First-principles data

At the r²SCAN level, Cu4AgZn5 [P4/mmm] shows a unit cell volume (10 atoms) of 130.6 Å³. According to optB88-vdW, ZrHfMo2Si4 [Pmm2] has a unit cell volume of 134.9 Å³, a number of atoms in the cell of 8 and a volume per atom of 16.87 Å³. At the r2SCAN+rVV10 level, BiRh3S6 [P2_12_12_1] shows a unit cell volume of 1460 Å³, a number of formula units Z of 8 and a volume per atom of 18.25 Å³. According to PET-OMat-S (machine-learned potential), Ge5S2SeTe2 [C2/m] has a unit cell volume of 469.0 Å³ and a number of formula units Z of 2. According to r²SCAN, RbK2Gd(PO4)2 [P-3m1] has a unit cell volume (14 atoms) of 218.3 Å³. At the r²SCAN level, LaZrSi3 [P6_3/mmc] shows a unit cell volume of 212.2 Å³ and a number of formula units Z of 2. At the r²SCAN level, PdAg8 [I4/mmm] shows a unit cell volume of 305.4 Å³ and a number of atoms in the cell of 18. At the r2SCAN+rVV10 level, Cd4SiAs2Te3 [C2] shows a unit cell volume (20 atoms) of 597.6 Å³ and a volume per atom of 29.88 Å³. At the r²SCAN level, Ti5Si2C3 MAX phase shows a unit cell volume (hexagonal axes) of 370.5 Å³ and a number of atoms in the cell of 30. At the r²SCAN level, cubic sodium tetrathioantimonate shows a unit cell volume of 369.8 Å³ and a number of atoms in the cell of 16. At the vdW-DF2 level, α-anhydrous sodium tetraborate [P-1] shows a unit cell volume of 607.9 Å³, a number of atoms in the cell of 52 and a volume per atom of 11.69 Å³. At the TM level, germanium disulphide [I-42d] shows a unit cell volume of 274.3 Å³ and a number of atoms in the cell of 12. According to r2SCAN+rVV10, C22H19CuN3O5S [P1] has a unit cell volume (51 atoms) of 485.0 Å³. At the r²SCAN level, potassium metaperiodate [I4_1/amd] shows a unit cell volume (24 atoms) of 475.7 Å³ and a volume per atom of 19.82 Å³. According to HSE, Rb4AlIn3Bi4H4 [P3m1] has a unit cell volume of 491.6 Å³ and a number of formula units Z of 1. At the GGA-PBE level, InAgTe2 [P-42_1m] shows a unit cell volume (8 atoms) of 238.9 Å³ and a volume per atom of 29.86 Å³.